Computed values

Compound; Space group; System; Method; Mean mobility of electrons over crystal directions at room temperature [cm²/Vs]; Directionally averaged electron mobility in the plane of the applied strain at room temperature [cm²/Vs]; Mobility of electrons along the normal to the strained plane at room temperature [cm²/Vs]; Isotropically averaged hole mobility (T = 300 K) [cm²/Vs]; Average hole mobility in the strained plane at room temperature [cm²/Vs]; Hole mobility perpendicular to the strained plane at room temperature [cm²/Vs]; experimental value
GaAl3N4; R3m; +2% biaxial strain in the (0001) plane; PBEsol on HSE06 bands with spin–orbit coupling; 547.1; 570.5; 500.3; 25.22; 37.47; 0.711; Al0.75Ga0.25N (alloy, P63mc): electron mobility = 21.1 cm²/(V s) (film, 9.5e+18 carriers per cm³, n-type, Si-doped)